Simulation summary

Mo2Rh3Ir3 (Pm)
functional: r²SCAN
first-neighbor distance r(Rh–Ir): 2.68 Å
first-neighbor distance r(Mo–Ir): 2.69 Å
distance between nearest rhodium atoms: 2.69 Å